Simulation summary

When a (100) slab of Cu2CdSiTe2S2 (C2) is calculated with the study of adsorption in HSE06+D4 (starting from r2SCAN's structures), the adsorption energy of H by HSE06+D4 is 1.35 eV.
We ran the study of adsorption in HSE06+D4 (starting from r2SCAN's structures) on a (001) slab of TaW2Al (P4/nmm) and found that its adsorption energy of H by HSE06+D4 is -0.33 eV.